Computed values

- CaGa2As2 (space group P63/mmc): r2SCAN with spin–orbit coupling (remark: The undoped crystal's own electrons and holes change the coefficient by 10 μV/K or more up to 10¹⁸ per cm³ at 600 K and up to 10¹⁹ at 900 K, and the second set's often at heavier doping and lower temperature too. Those values hang on the gap, and on giving electrons and holes the same relaxation time. r2SCAN usually makes a gap too narrow. HSE06 gives these bands a gap of 0.47 eV) S (undoped, 600 K) 37 uV/K
- CdCuGaS3 (space group Cm): SOGGA theoretical bandgap energy 0.3 eV
- H2IO6Y (space group P21/c): HSE06 theoretical E_g (direct) 4.77 eV
- zinc-blende AlAs (space group F-43m): r2SCAN+rVV10 total magnetic moment per atom 0.0 μB/atom
- Hf2PtNiSi2 (space group R3m): LDA electron band mass 1.24 m_0
- Au4Hf2Pd3 (space group C2/m), +2.4% strain applied along the [010] axis: PBEsol average DOS within approximately ±0.2 eV of the Fermi level 0.332 states/eV per atom, E(ε) − E(0) 3.389 meV/atom, uniaxial stress (tension positive) 2.712 GPa
- BaO3Sc (space group Pm-3m): r2SCAN CIELAB lightness L* 25, CIELAB red-green coordinate a* 26, CIELAB b* 7, CIELAB chroma 27
- (110)-oriented Au5Zn2 surface (space group C2/c), 9.1 Å thin film: HSE06 work function Φ 4.7 eV
- Rh3CuIn2 (space group P4/mmm): r2SCAN In quadrupolar coupling constant C_Q (absolute value) 21.0 MHz, highest-frequency In NQR line 3.50 MHz
- CsCuH2 (space group R-3m): r2SCAN shifted to the HSE06 gap theoretical excess of the optical onset over the energy gap 0.56 eV, lowest photon energy with direct absorption coefficient α_dir ≥ 10 μm⁻¹ 2.48 eV, direct-transition absorption coefficient α(589 nm) 2.2 per μm, theoretical maximum power conversion efficiency of a 0.5 μm thick solar cell from direct absorption 17.9 %
- P63/mmc Zr(10-10) on Pbca HfO2(001): r2SCAN+rVV10 (remark: this method failed a lab check: work of separation) W_sep 2.83 J m-2
- BaS2Sn (space group Pm): r2SCAN+rVV10 and r2SCAN Fröhlich coupling constant α for electrons 0.949, binding energy of the electron polaron 28 meV, electron polaron effective mass 0.40 m_0, Fröhlich coupling constant α for holes 1.03, hole polaron binding energy 30 meV, hole-polaron mass m_pol 0.46 m_0
- scheelite-type O4PbW, +0.5% strain applied along the [001] axis: LDA hole effective mass (harmonic mean over directions) 1.536 m_0
- FeNO (space group I4/mmm), temp. 300 K: r2SCAN frequency at 50% cumulative lattice thermal conductivity for 100 nm grains 140 cm-1, frequency at 90% cumulative lattice thermal conductivity for 100 nm grains 258 cm-1
- delafossite CuEuO2: r2SCAN modulus of rigidity 27.4 GPa, modulus of elasticity 75.8 GPa, Poisson's ratio 0.38, D_calc 6.28 g/cm^3, K 104 GPa, universal elastic anisotropy (A_U) 3.9
- BaBe2N2 (space group I4/mcm), neutral N vacancy: r2SCAN vacancy-induced Δμ_tot 0.00 μB
- BaLi2MnO8V2 (space group P-3): r2SCAN+U theoretical bandgap energy 2.7 eV
- Cs3GeF7 (space group P4/mbm): r2SCAN (remark: without LO-TO splitting) maximum zone-center phonon frequency (no LO-TO splitting) 608 cm-1
- AgAlMo2Ru4 (space group R-3m), -1.2% strain applied along the [0001] axis: r2SCAN length of lattice vector a 4.351 Å, cell length c 21.05 Å, D_calc 10.55 g/cm^3, mean nearest-neighbour (NN) spacing 2.566 Å, min. Mo–1NN distance 2.582 Å, distance from Mo to its farthest first-shell neighbor 3.091 Å
- Nb3Sb2Ti3 (space group R32), Sb-121 Moessbauer spectrometry: r2SCAN Sb Mössbauer shift δ (w.r.t. InSb) 3.16 mm/s, Sb Mössbauer quadrupole coupling constant e²qQ -0.22 mm/s, V_zz at the Sb nucleus 0.49 ×10²¹ V/m², antimony electric field gradient (EFG) asymmetry parameter 0.00
- AlBaInO4 (space group I4mm): r2SCAN cell volume per atom 13 A^3/atom
- Zr2TaRu3 (space group Cmmm): r2SCAN real part of the relative permittivity at 633 nm 8.7, optical dielectric constant (imaginary part, 633 nm) 22
- Ag3P11 (space group Cm), at 300 K: r2SCAN κ_L,a 2.3 W/mK, lattice contribution to the b-axis thermal conductivity 2.1 W/mK, lattice thermal conductivity κ_l in the c direction 1.8 W/mK
- Ga2Y2Zn3 (space group C2/m): r2SCAN Y 4d orbital occupancy per atom 2.4, occupied Y 4d band center relative to the Fermi level -2.03 eV, Zn 3d orbital occupancy per atom 9.9, occupied Zn 3d band center relative to the Fermi level -7.51 eV, Ga 4s orbital occupancy per atom 1.3, occupied Ga 4s band center relative to the Fermi level -6.52 eV